Calculated properties

At the PBEsol+DMFT level, VTa8 (space group I4/mmm) shows an electronic specific heat coefficient Cel/T of 29.844 mJ/(mol K²). At the PBEsol+DMFT level, RuAl2 (space group I4/mmm) shows an electronic specific heat coefficient Cel/T of 0.642 mJ/(mol K²).